Computed values

Formula & Symmetry & measured & Method & Remark & Calculated least direct gap [eV] \\
\hline
praseodymium scandate & Pnma & band gap = 4.74 eV & HSEsol & 4f levels left out & 6.10 \\